| Formula | Space group | Theory | Atomic volume [Å³/atom] |
|---|---|---|---|
| RuAg6Pd2 intermetallic | Immm | GGA-PBEsol | 15.8 |